| Formula | Symmetry | System | Functional | Remark | Seebeck coefficient at room temperature and a carrier concentration of 1e+18 cm⁻³ [μV K⁻¹] | Seebeck coefficient at room temperature and a carrier concentration of 1e+19 cm⁻³ [μV K⁻¹] | Seebeck coefficient at room temperature and a carrier concentration of 1e+20 cm⁻³ [μV K⁻¹] | Seebeck coefficient at room temperature and a carrier concentration of 1e+21 cm⁻³ [μV K⁻¹] |
|---|---|---|---|---|---|---|---|---|
| NaSi3BO8 | P-1 | holes | HSE06 with spin–orbit coupling | The holes are so heavy that they may hop rather than move in bands, which the calculation assumes | 742 | 544 | 345 | 144 |